DFT results

crystal; space group; theory; result
TaMnRu2; Fm-3m; r²SCAN; "Mn–Ru nearest-neighbor distance 2.68 Å; Ta–Ru nearest-neighbor distance 2.68 Å"
CuMg14VO16; Pmmm, no. 47; r²SCAN+U; "V–O nearest-neighbor distance 2.02 Å; Mg–O nearest-neighbor distance 2.05 Å; Cu–O nearest-neighbor distance 2.09 Å"
MgRh6Cu; C2/m, no. 12; r²SCAN; "Rh–Cu nearest-neighbor distance 2.65 Å; minimum Rh–Rh interatomic distance 2.65 Å; Mg–Rh nearest-neighbor distance 2.69 Å"
La3Pt2B2N3; I4/mmm, no. 139; r²SCAN; "B–N nearest-neighbor distance 1.44 Å; Pt–B nearest-neighbor distance 2.30 Å; La–N nearest-neighbor distance 2.53 Å"
Ir2ZnAl; P4/mmm, no. 123; r²SCAN; "Ir–Al nearest-neighbor distance 2.58 Å; Ir–Zn nearest-neighbor distance 2.61 Å"
PbBi2O6; P4_2/mnm, no. 136; r²SCAN; "Pb–O nearest-neighbor distance 2.19 Å; Bi–O nearest-neighbor distance 2.21 Å"
matlockite-type SrBrF; P4/nmm, no. 129; r²SCAN; "Sr–F nearest-neighbor distance 2.51 Å; Sr–Br nearest-neighbor distance 3.23 Å"
SrAu4Ga8Si; P4mm, no. 99; r²SCAN; "Au–Si nearest-neighbor distance 2.44 Å; Ga–Si nearest-neighbor distance 2.59 Å; Au–Ga nearest-neighbor distance 2.63 Å; Sr–Au nearest-neighbor distance 3.33 Å"
Pd2AsO6; P4_2/mnm, no. 136; r²SCAN; "As–O nearest-neighbor distance 1.86 Å; Pd–O nearest-neighbor distance 2.00 Å"
C9H11O3N; P1, no. 1; r²SCAN+rVV10; "H–O nearest-neighbor distance 0.99 Å; H–N nearest-neighbor distance 1.02 Å; C–H nearest-neighbor distance 1.08 Å; C–O nearest-neighbor distance 1.24 Å; minimum C–C interatomic distance 1.39 Å"
Ni3PdO6; R3, no. 146; r²SCAN+U; "Ni–O nearest-neighbor distance 1.90 Å; Pd–O nearest-neighbor distance 1.99 Å"
PuTeBr; Cmcm, no. 63; r²SCAN+rVV10; "Pu–Br nearest-neighbor distance 2.87 Å; Pu–Te nearest-neighbor distance 3.15 Å"
Ba7Au2N2; C2/m, no. 12; r²SCAN; "Ba–N nearest-neighbor distance 2.52 Å; Ba–Au nearest-neighbor distance 3.32 Å"
KI2; C2/m; r²SCAN+rVV10; "minimum I–I interatomic distance 2.82 Å; K–I nearest-neighbor distance 3.47 Å"
Li3ReH6; Cmc2_1, no. 36; r²SCAN; "Re–H nearest-neighbor distance 1.71 Å; Li–H nearest-neighbor distance 1.84 Å"
Sc3Mg2Cu2; Cmmm, no. 65; r²SCAN; "minimum Cu–Cu interatomic distance 2.49 Å; Mg–Cu nearest-neighbor distance 2.69 Å; Sc–Cu nearest-neighbor distance 2.71 Å; Sc–Mg nearest-neighbor distance 3.16 Å"
Nb2MoS6; C2/m, no. 12; r²SCAN+rVV10; "Nb–S nearest-neighbor distance 2.37 Å; Mo–S nearest-neighbor distance 2.46 Å"
Rb2Pb3I8; C2/m, no. 12; r²SCAN+rVV10; "Pb–I nearest-neighbor distance 3.15 Å; Rb–I nearest-neighbor distance 3.60 Å"
CsCaMnCl5; C2/c, no. 15; r²SCAN+U+rVV10; "Mn–Cl nearest-neighbor distance 2.37 Å; Ca–Cl nearest-neighbor distance 2.62 Å; Cs–Cl nearest-neighbor distance 3.33 Å"
CaNiZn; P6_3/mmc, no. 194; r²SCAN; "Ni–Zn nearest-neighbor distance 2.38 Å; Ca–Ni nearest-neighbor distance 3.10 Å"
Ag6ThBr12; R-3; r²SCAN+rVV10; "Ag–Br nearest-neighbor distance 2.67 Å; Th–Br nearest-neighbor distance 2.83 Å"
ordered Ba0.8Ca0.2Cl2; R-3m, no. 166; r²SCAN+rVV10; "Ca–Cl nearest-neighbor distance 2.77 Å; Ba–Cl nearest-neighbor distance 3.11 Å"
ScRh3In2; Cmmm, no. 65; r²SCAN; "Rh–In nearest-neighbor distance 2.76 Å; Sc–Rh nearest-neighbor distance 2.77 Å"
MnPt2Zn2; Cmmm, no. 65; r²SCAN; "minimum Zn–Zn interatomic distance 2.43 Å; Mn–Zn nearest-neighbor distance 2.64 Å; Pt–Zn nearest-neighbor distance 2.64 Å"